PBEsol + spin-orbit coupling predicts that IrGe (Pnma) has an energy below which phonons contribute half of the electrical resistivity at 77 K of 6.6 meV.